DFT results

When MgCd2ZnSSe3 [Pm] is calculated with r2SCAN+SOC, the harmonic average of the effective mass of holes over crystal directions is 0.337 m₀. When orthorhombic AgC2N3 [Pnma] is calculated with DFT (r2SCAN), the harmonic average of the effective mass of holes over crystal directions is 1.217 m₀.